Computed values

* La2ScAlO6 (space group P4/mmm): DFT-LDA volume of the conventional unit cell 116.2 Å³, number of formula units Z 1